DFT results

Fd-3m LiZn (111)/P-62m Pd2Si (0001) interface by r2SCAN+rVV10 -> interface separation energy 2.22 J m⁻², smallest cross-interface atomic separation 2.26 Å, contact potential Vc -1.70 eV
Pd14SbAs (Amm2) by r2SCAN -> arsenic 4s occupation number per atom 1.7, EF-referenced center of mass of the occupied As 4s partial DOS -11.62 eV, arsenic 4p occupation number per atom 3.2, EF-referenced center of mass of the occupied As 4p partial DOS -4.93 eV
Cu3Au-type Ni3Sn, neutral Sn vacancy (VSn), Sn-rich conditions by r2SCAN -> unrelaxed defect formation energy 3.49 eV
Ba2YCu5S6 (C2/m) by r2SCAN shifted to the HSE06 gap -> calculated absorption threshold measured from the band-gap energy 0.59 eV, direct absorption edge (α = 10 μm⁻¹) 3.06 eV, direct absorption coefficient at 589 nm 0.083 per μm, ideal solar cell efficiency for a 0.5 μm thick absorber with direct absorption only 11.4 %